Computed values

Sc5ZrZn4 [P4/mmm]; r2SCAN; superconducting critical temperature Tc at μ* = 0.10: 1.9 K; superconducting critical temperature Tc at μ* = 0.16: 0.60 K
CO7SiY2 [P-1, triclinic], neutral O vacancy, 2i, frac. coords. 0.48 0.35 0.12, μ_O at the O-rich limit; r2SCAN; defect formation energy: 4.92 eV
CuGaSnTe4 [I-4, tetragonal]; r2SCAN; V/N: 31.6 Å³/atom
Ti2Mo2SSe7 [P3m1]; GFN1-xTB (tight binding) (remark: doubtful: it relaxed to a cell whose proportions differ from the given one's by over 8%); V/N: 19.5 Å³/atom